{"formula": "C₆H₆N₂O₂", "sg": "P2₁/c, #14", "xc": "r2SCAN+rVV10", "mean Bader charge (C) [e]": 0.49, "mean Bader charge (H) [e]": 0.36, "mean Bader charge (O) [e]": -1.23, "mean Bader charge (N) [e]": -1.32}
{"formula": "SrCa₂ZnF₈", "sg": "P2/m, #10", "xc": "r2SCAN", "mean Bader charge (Sr) [e]": 1.71, "mean Bader charge (Ca) [e]": 1.69, "mean Bader charge (Zn) [e]": 1.53, "mean Bader charge (F) [e]": -0.83}
{"formula": "AgSbBr₆", "sg": "P4₂/m, #84", "xc": "r2SCAN+rVV10", "mean Bader charge (Ag) [e]": 0.56, "mean Bader charge (Sb) [e]": 1.81, "mean Bader charge (Br) [e]": -0.39}
{"formula": "Rb₃PbPu₃S₈", "sg": "R3̄m, #166", "xc": "r2SCAN+rVV10", "mean Bader charge (Rb) [e]": 0.82, "mean Bader charge (Pb) [e]": 1.02, "mean Bader charge (Pu) [e]": 1.93, "mean Bader charge (S) [e]": -1.16}
{"formula": "CrMnInC", "sg": "P3̄m1, #164", "xc": "r2SCAN", "mean Bader charge (Cr) [e]": 1.04, "mean Bader charge (Mn) [e]": 0.83, "mean Bader charge (In) [e]": -0.33, "mean Bader charge (C) [e]": -1.54}
{"formula": "MnIrSi", "sg": "Pnma, #62", "xc": "r2SCAN", "mean Bader charge (Mn) [e]": 0.93, "mean Bader charge (Ir) [e]": -2.05, "mean Bader charge (Si) [e]": 1.12}
{"formula": "Ag5ScSe4", "sg": "C2/m", "xc": "r2SCAN", "mean Bader charge (Ag) [e]": 0.32, "mean Bader charge (Sc) [e]": 1.79, "mean Bader charge (Se) [e]": -0.84}
{"formula": "Ba₂UMg₂As₄", "sg": "C2/m, #12", "xc": "r2SCAN+rVV10", "mean Bader charge (Ba) [e]": 1.35, "mean Bader charge (U) [e]": 1.68, "mean Bader charge (Mg) [e]": 1.58, "mean Bader charge (As) [e]": -1.88}
{"formula": "Rb₂BaSnO₄", "sg": "I4̄, #82", "xc": "r2SCAN", "mean Bader charge (Rb) [e]": 0.84, "mean Bader charge (Ba) [e]": 1.54, "mean Bader charge (Sn) [e]": 2.28, "mean Bader charge (O) [e]": -1.38}
{"formula": "Y₂Mn₃Al₉", "sg": "Cmcm, #63", "xc": "r2SCAN", "mean Bader charge (Y) [e]": 1.50, "mean Bader charge (Mn) [e]": -1.46, "mean Bader charge (Al) [e]": 0.16}
{"formula": "La₂MgInN", "sg": "P4/mmm, #123", "xc": "r2SCAN", "mean Bader charge (La) [e]": 1.39, "mean Bader charge (Mg) [e]": 1.40, "mean Bader charge (In) [e]": -2.11, "mean Bader charge (N) [e]": -2.08}
{"formula": "Li₄RuSbO₆", "sg": "C2, #5", "xc": "r2SCAN", "mean Bader charge (Li) [e]": 0.91, "mean Bader charge (Ru) [e]": 1.45, "mean Bader charge (Sb) [e]": 2.95, "mean Bader charge (O) [e]": -1.34}
{"formula": "PtAg5Au4", "sg": "P4/mmm", "xc": "r2SCAN", "mean Bader charge (Pt) [e]": -0.31, "mean Bader charge (Ag) [e]": 0.23, "mean Bader charge (Au) [e]": -0.21}
{"formula": "YCu₃Ga₄", "sg": "P4/mmm, #123", "xc": "r2SCAN", "mean Bader charge (Y) [e]": 1.74, "mean Bader charge (Cu) [e]": -0.66, "mean Bader charge (Ga) [e]": 0.06}
{"formula": "Rb4Cu3PuCl12", "sg": "Fmmm", "xc": "r2SCAN+U+rVV10", "mean Bader charge (Rb) [e]": 0.88, "mean Bader charge (Cu) [e]": 0.85, "mean Bader charge (Pu) [e]": 2.10, "mean Bader charge (Cl) [e]": -0.68}
{"formula": "RbUOBr₄", "sg": "C2/m, #12", "xc": "r2SCAN+rVV10", "mean Bader charge (Rb) [e]": 0.85, "mean Bader charge (U) [e]": 2.53, "mean Bader charge (O) [e]": -1.09, "mean Bader charge (Br) [e]": -0.57}